First-principles data

Within DFT-r2SCAN, CaAu2GaGe [P4/nmm] is found to have a CIELAB lightness L* of 79, a CIE a* of -3, a b* (CIELAB color) of 8 and a CIELAB chroma C* of 8. Within DFT-r2SCAN, ScMg2Zn3 [P-3m1] is found to have a CIELAB lightness L* of 81, a CIE a* of 4, a b* (CIELAB color) of 3 and a CIELAB chroma C* of 5.